With r2SCAN with HSE06 band edges, we obtain for Cr on Si's site in BaSi4O9 in P321 (site 6g at 0.15 0.66 0.41, in the growth that favours it most) a formation energy for E$_F$ in the middle of the band gap of 0.84 eV.